## Co<sub>2</sub>Cu<sub>4</sub>AgAl (No. 25)
r²SCAN results
magnetic moment per atom: 0.39 μ_B/atom

## Y<sub>2</sub>Ru<sub>3</sub>Si (No. 166)
r²SCAN results
magnetic moment per atom: 0.00 μ_B/atom

## τ-MnAl (No. 123), uniaxial strain ∥ [100]: -0.5%
GGA-PBEsol results
magnetic moment per atom: 1.14 μ_B/atom

## MnTiSb<sub>2</sub> (No. 164), up-up-down spin configuration
DFT-LDA results
magnetic moment per atom: 0.25 μ_B/atom

## Nb<sub>2</sub>ReRuAu<sub>2</sub> (No. 51)
GGA-PBEsol results
magnetic moment per atom: 0.00 μ_B/atom

## CuZnVO<sub>4</sub> (No. 20)
r2SCAN+U results
magnetic moment per atom: 0.00 μ_B/atom

## Ti<sub>4</sub>C<sub>3</sub> (No. 12)
r²SCAN results
magnetic moment per atom: 0.00 μ_B/atom

## L12 Fe<sub>3</sub>Ga, under uniaxial strain of +1.5% in the [111] direction, other dimensions fixed
WC results
magnetic moment per atom: 1.75 μ_B/atom

## Y<sub>2</sub>Ni<sub>2</sub>Pt<sub>5</sub>Al (No. 127)
r²SCAN results
magnetic moment per atom: 0.06 μ_B/atom

## Ba3HfMn2O9 (P-3m1), +3% shear strain between [0001] and [11-20]
TASK results
magnetic moment per atom: 0.00 μ_B/atom

## CsGdCdSe<sub>3</sub> (No. 63)
BLYP results
remark: in its own antiferromagnetic order
magnetic moment per atom: 0.00 μ_B/atom

## K<sub>3</sub>TiCl<sub>6</sub> (No. 148)
GGA-PBEsol results
magnetic moment per atom: 0.10 μ_B/atom

## La<sub>3</sub>MgAl<sub>8</sub> (No. 115)
r²SCAN results
magnetic moment per atom: 0.00 μ_B/atom

## Y<sub>4</sub>MgMn<sub>3</sub>O<sub>12</sub> (No. 2)
r2SCAN+U results
magnetic moment per atom: 0.55 μ_B/atom

## CrGa (No. 221), uniaxial strain ∥ [111]: +1.6%
GGA-PBEsol results
magnetic moment per atom: 0.00 μ_B/atom

## SrLaCuN<sub>2</sub> (No. 63)
r²SCAN results
magnetic moment per atom: 0.00 μ_B/atom

## V<sub>4</sub>Ga<sub>2</sub>C (No. 227)
r²SCAN results
magnetic moment per atom: 0.00 μ_B/atom

## Sn3GeO4 (R3)
r2SCAN+rVV10 results
magnetic moment per atom: 0.00 μ_B/atom

## Sr<sub>2</sub>Co<sub>2</sub>N<sub>3</sub> (No. 47)
r²SCAN results
remark: the magnetic order is undecided
magnetic moment per atom: 0.00 μ_B/atom

## Ce<sub>2</sub>I<sub>3</sub>Cl<sub>3</sub> (No. 174)
r2SCAN+U results
magnetic moment per atom: 0.25 μ_B/atom

## Ni2O(PO4) (I41/amd)
r2SCAN+U results
magnetic moment per atom: 0.38 μ_B/atom

## Pd<sub>4</sub>VMo<sub>7</sub>N<sub>6</sub> (No. 160)
r²SCAN results
magnetic moment per atom: 0.00 μ_B/atom

## EuNiAs<sub>2</sub> (No. 63)
r²SCAN results
magnetic moment per atom: 0.00 μ_B/atom

## AgTa<sub>3</sub>V<sub>2</sub>O<sub>13</sub> (No. 167)
r2SCAN+rVV10 results
magnetic moment per atom: 0.00 μ_B/atom

## SnS<sub>2</sub> (No. 122)
r2SCAN+rVV10 results
magnetic moment per atom: 0.00 μ_B/atom

## RbPuO3(SeO3) (P1)
r2SCAN+U results
magnetic moment per atom: 0.11 μ_B/atom

## NiCo<sub>2</sub>In<sub>3</sub> (No. 123)
AM05 results
magnetic moment per atom: 0.15 μ_B/atom

## Cu<sub>4</sub>NpO<sub>5</sub> (No. 87)
ωB97X results
magnetic moment per atom: 0.10 μ_B/atom

## Ni<sub>5</sub>Ge (No. 12)
BEEF-vdW results
magnetic moment per atom: 0.15 μ_B/atom

## Cr<sub>3</sub>RhN (No. 221)
GGA-PBEsol results
magnetic moment per atom: 0.07 μ_B/atom

## Cs2NaVClF5 (I4mm), spins alternating (110) planes
HSEsol results
magnetic moment per atom: 0.00 μ_B/atom

## Cr<sub>4</sub>GeS<sub>8</sub> (No. 216)
r²SCAN results
magnetic moment per atom: 0.00 μ_B/atom